Computed values

SCAN+rVV10 gives monoclinic Ir2 Rh1 S6 Te3 [C2/m, monoclinic] (remark: doubtful: it includes the strain energy of another functional's geometry) an energy of mixing from RhTeS2 and IrTeS2 in the R-3m structure of 0.667 meV/atom.